Computed values

VReFe2 in #216; DFT-r2SCAN; formation energy per atom: 0.0 eV atom⁻¹